First-principles data

Ca2P2S6 [C2/m] by r2SCAN+rVV10 → effective mass of holes at 12° to the a-axis 2.0 m0, hole mass along the b-axis 2.5 m0, effective mass of holes at 12° to the ab-plane normal 3.5 m0
Ta2NbO6 [#136] by r2SCAN → hole eff. mass (ab plane) 1.7 m0, effective hole mass along the crystallographic c axis 4.2 m0
BaGa2Si2O8 [C2/c] by r2SCAN → effective hole mass along a direction tilted 20° from the c axis 19 m0
Cs2GeS3 [#12] by r2SCAN+rVV10 → hole mass along the b-axis 2.5 m0, hole effective mass at 2° from [10−1] 4.2 m0, effective mass of holes at 21° to the ab-plane normal 5.2 m0
Sr2AcTaN4 [#31] by r2SCAN → hole effective mass along the a axis 0.95 m0, effective hole mass along the crystallographic c axis 3.0 m0, hole mass along the b-axis 16 m0
K2CuMnS4 [#70] by r2SCAN → hole effective mass along the a axis 0.49 m0, effective hole mass along the crystallographic c axis 13 m0, hole mass along the b-axis 32 m0
Rb2TlAcF8 [#10] by r2SCAN → hole effective mass along the a axis 7.4 m0, hole mass along the b-axis 15 m0
C10H6Br2Cl2CuF2N2 [#14] by r2SCAN+rVV10 → hole effective mass at 9° from [101] 30 m0
Ag3PdF6 [#14] by r2SCAN → hole mass along the b-axis 1.6 m0, effective mass of holes at 19° to the a-axis 1.8 m0, effective mass of holes at 19° to the ab-plane normal 2.8 m0
SrCa2PbBr8 [#10] by r2SCAN+rVV10 → hole effective mass at 16° from [101] 0.66 m0, hole mass along the b-axis 1.5 m0, hole effective mass at 19° from [10−1] 2.8 m0
Y2HfO5 [C2/c] by r2SCAN → effective mass of holes at 7° to the ab-plane normal 1.8 m0, effective mass of holes at 7° to the a-axis 3.3 m0, hole mass along the b-axis 4.7 m0
C12H30IN6NaO6 [#148] by r2SCAN+rVV10 → hole eff. mass (ab plane) 15 m0, effective hole mass along the crystallographic c axis 16 m0